Computed values

r2SCAN + spin-orbit coupling run on rhombohedral Cu3Mg2SbO6 [R-3c, No. 167] (remark: The undoped crystal's own electrons and holes change the coefficient by 10 μV/K or more up to 10¹⁸ per cm³ at 900 K, and the second set's often at heavier doping and lower temperature too. Those values hang on the gap, and on giving electrons and holes the same relaxation time. r2SCAN usually makes a gap too narrow. HSE06 gives these bands a gap of 2.50 eV) finished: σ/τ (undoped, 900 K) = 0.0024 ×10¹⁸ per Ω m s
HSE06 + spin-orbit coupling run on rhombohedral CaBi3O6 [R-3, No. 148] finished: σ/τ (undoped, 300 K) = 190 ×10¹⁸ per Ω m s, σ/τ (undoped, 600 K) = 190 ×10¹⁸ per Ω m s, σ/τ (undoped, 900 K) = 180 ×10¹⁸ per Ω m s
r2SCAN + spin-orbit coupling run on monoclinic Ag3Sc(AsO4)2 [C2/m, No. 12] (remark: The undoped crystal's own electrons and holes change the coefficient by 10 μV/K or more up to 10¹⁸ per cm³ at 900 K, and the second set's often at heavier doping and lower temperature too. Those values hang on the gap, and on giving electrons and holes the same relaxation time. r2SCAN usually makes a gap too narrow. HSE06 gives these bands a gap of 2.61 eV; The holes are so heavy that they may hop rather than move in bands, which the calculation assumes) finished: undoped electrical conductivity over relaxation time along the best-conducting direction at 900 K = 0.0031 ×10¹⁸ per Ω m s, σ/τ (no doping, second principal direction, T = 900 K) = 0.0028 ×10¹⁸ per Ω m s, σ_3/τ (undoped, 900 K) = 0.0022 ×10¹⁸ per Ω m s
HSE06 + spin-orbit coupling run on orthorhombic CaMgGe [Pnma, No. 62] finished: conductivity-to-relaxation-time ratio (undoped, a direction, 300 K) = 0.015 ×10¹⁸ per Ω m s, conductivity-to-relaxation-time ratio (undoped, a direction, 600 K) = 0.45 ×10¹⁸ per Ω m s, conductivity-to-relaxation-time ratio (undoped, a direction, 900 K) = 1.7 ×10¹⁸ per Ω m s, conductivity-to-relaxation-time ratio (undoped, b direction, 900 K) = 1.6 ×10¹⁸ per Ω m s
HSE06 + spin-orbit coupling run on orthorhombic BaCaSi [Pnma, No. 62] finished: σ/τ (undoped, 600 K) = 0.0097 ×10¹⁸ per Ω m s, σ/τ (undoped, 900 K) = 0.15 ×10¹⁸ per Ω m s
r2SCAN + spin-orbit coupling run on Sr2PdZrO6 [P21/c] (remark: The undoped crystal's own electrons and holes change the coefficient by 10 μV/K or more up to 10¹⁸ per cm³ at 900 K, and the second set's often at heavier doping and lower temperature too. Those values hang on the gap, and on giving electrons and holes the same relaxation time. r2SCAN usually makes a gap too narrow. HSE06 gives these bands a gap of 2.92 eV) finished: σ/τ (undoped, 900 K) = 0.0022 ×10¹⁸ per Ω m s
r2SCAN + spin-orbit coupling run on orthorhombic Ag3SbS4 [Pmn2_1, No. 31] (remark: The undoped crystal's own electrons and holes change the coefficient by 10 μV/K or more up to 10¹⁸ per cm³ at 600 K and up to 10¹⁹ at 900 K, and the second set's often at heavier doping and lower temperature too. Those values, of which some even have their sign reversed, hang on the gap, and on giving electrons and holes the same relaxation time. r2SCAN usually makes a gap too narrow. HSE06 gives these bands a gap of 1.20 eV) finished: c-axis electrical conductivity per relaxation time σ/τ of the undoped material at 300 K = 6.8e-05 ×10¹⁸ per Ω m s, c-axis electrical conductivity per relaxation time σ/τ of the undoped material at 600 K = 0.030 ×10¹⁸ per Ω m s, c-axis electrical conductivity per relaxation time σ/τ of the undoped material at 900 K = 0.29 ×10¹⁸ per Ω m s
r2SCAN + spin-orbit coupling run on trigonal Ge2As2Se5 [P-3m1, No. 164] (remark: The undoped crystal's own electrons and holes change the coefficient by 10 μV/K or more up to 10¹⁹ per cm³ at 600 K and up to 10¹⁹ at 900 K, and the second set's often at heavier doping and lower temperature too. Those values hang on the gap, and on giving electrons and holes the same relaxation time. r2SCAN usually makes a gap too narrow. HSE06 gives these bands a gap of 0.70 eV) finished: σ/τ (undoped, 300 K) = 0.00029 ×10¹⁸ per Ω m s, σ/τ (undoped, 600 K) = 0.12 ×10¹⁸ per Ω m s, σ/τ (undoped, 900 K) = 1.1 ×10¹⁸ per Ω m s
r2SCAN + spin-orbit coupling run on 3R-copper indium oxide (remark: The undoped crystal's own electrons and holes change the coefficient by 10 μV/K or more up to 10¹⁹ per cm³ at 600 K and up to 10²⁰ at 900 K, and the second set's often at heavier doping and lower temperature too. Those values, of which some even have their sign reversed, hang on the gap, and on giving electrons and holes the same relaxation time. r2SCAN usually makes a gap too narrow. HSE06 gives these bands a gap of 1.68 eV) finished: conductivity-to-relaxation-time ratio (undoped, a direction, 600 K) = 0.028 ×10¹⁸ per Ω m s, conductivity-to-relaxation-time ratio (undoped, a direction, 900 K) = 0.40 ×10¹⁸ per Ω m s, c-axis electrical conductivity per relaxation time σ/τ of the undoped material at 600 K = 0.019 ×10¹⁸ per Ω m s, c-axis electrical conductivity per relaxation time σ/τ of the undoped material at 900 K = 0.27 ×10¹⁸ per Ω m s
HSE06 + spin-orbit coupling run on tetragonal Ti2NiRuSb2 [I-42d, No. 122] finished: conductivity-to-relaxation-time ratio (undoped, a direction, 600 K) = 0.0052 ×10¹⁸ per Ω m s, conductivity-to-relaxation-time ratio (undoped, a direction, 900 K) = 0.12 ×10¹⁸ per Ω m s, c-axis electrical conductivity per relaxation time σ/τ of the undoped material at 600 K = 0.0035 ×10¹⁸ per Ω m s, c-axis electrical conductivity per relaxation time σ/τ of the undoped material at 900 K = 0.078 ×10¹⁸ per Ω m s
r2SCAN + spin-orbit coupling run on Rb2CuVS4 [Fddd] (remark: The undoped crystal's own electrons and holes change the coefficient by 10 μV/K or more up to 10¹⁸ per cm³ at 900 K, and the second set's often at heavier doping and lower temperature too. Those values hang on the gap, and on giving electrons and holes the same relaxation time. r2SCAN usually makes a gap too narrow) finished: conductivity-to-relaxation-time ratio (undoped, a direction, 900 K) = 0.0045 ×10¹⁸ per Ω m s, conductivity-to-relaxation-time ratio (undoped, b direction, 900 K) = 0.00091 ×10¹⁸ per Ω m s
r2SCAN + spin-orbit coupling run on Cu2HgIn2S5 [Cm] (remark: The undoped crystal's own electrons and holes change the coefficient by 10 μV/K or more up to 10¹⁹ per cm³ at 300 K, up to 10²⁰ at 600 K and up to 10²⁰ at 900 K, and the second set's often at heavier doping and lower temperature too. Those values, of which some even have their sign reversed, hang on the gap, and on giving electrons and holes the same relaxation time. r2SCAN can close a real gap) finished: σ_3/τ (undoped, 300 K) = 0.58 ×10¹⁸ per Ω m s, σ_3/τ (undoped, 600 K) = 1.6 ×10¹⁸ per Ω m s, σ_3/τ (undoped, 900 K) = 3.0 ×10¹⁸ per Ω m s
r2SCAN + spin-orbit coupling run on monoclinic Ag2ZnSnTe3S [Cm, No. 8] (remark: The undoped crystal's own electrons and holes change the coefficient by 10 μV/K or more up to 10¹⁹ per cm³ at 300 K, up to 10²⁰ at 600 K and up to 10²⁰ at 900 K, and the second set's often at heavier doping and lower temperature too. Those values, of which some even have their sign reversed, hang on the gap, and on giving electrons and holes the same relaxation time. r2SCAN usually makes a gap too narrow. HSE06 gives these bands a gap of 0.39 eV) finished: σ_3/τ (undoped, 300 K) = 0.24 ×10¹⁸ per Ω m s, σ_3/τ (undoped, 600 K) = 1.2 ×10¹⁸ per Ω m s, σ_3/τ (undoped, 900 K) = 2.7 ×10¹⁸ per Ω m s
HSE06 + spin-orbit coupling run on CaAl2C2 [P-3m1] finished: conductivity-to-relaxation-time ratio (undoped, a direction, 900 K) = 0.0012 ×10¹⁸ per Ω m s, c-axis electrical conductivity per relaxation time σ/τ of the undoped material at 900 K = 0.00051 ×10¹⁸ per Ω m s
HSE06 + spin-orbit coupling run on orthorhombic AuAlTe2 [Pccm, No. 49] finished: σ/τ (undoped, 900 K) = 0.00068 ×10¹⁸ per Ω m s
r2SCAN + spin-orbit coupling run on monoclinic MgSnAsP [Cc, No. 9] finished: σ/τ (undoped, 900 K) = 0.00098 ×10¹⁸ per Ω m s